First-principles data

TiTaW2 in F-43m, no. 216
functional: DFT-HSE06
density of states N(E) averaged over approximately E_F ± 0.2 eV: 0.874 states/eV per atom
average v_F: 6.531 10⁵ m/s

CaTa2O3(PO4)2 in C2/c, no. 15, electron transport
functional: HSE06+SOC
Seebeck coefficient S at T = 300 K and doping concentration 1e+18 cm⁻³: -671 μV K⁻¹
Seebeck coefficient S at T = 300 K and doping concentration 1e+19 cm⁻³: -473 μV K⁻¹
Seebeck coefficient S at T = 300 K and doping concentration 1e+20 cm⁻³: -277 μV K⁻¹
Seebeck coefficient S at T = 300 K and doping concentration 1e+21 cm⁻³: -93 μV K⁻¹